Simulation summary

Compound	Symmetry	Method	Result
RbZnRuBr6	P312	r2SCAN+rVV10	conventional cell volume 287.0 Å³; number of formula units Z 1
ErPt5	P6/mmm	MACE-MPA-0 (machine-learned potential)	conventional cell volume (Z = 1) 109.8 Å³; volume per atom 18.31 Å³
Hg2SSe	P3m1	PBEsol	conventional cell volume 108.7 Å³; number of formula units Z 1; volume per atom 27.16 Å³
Ba4Se3Te	I4/mmm	HSE06	conventional cell volume 612.7 Å³; number of formula units Z 2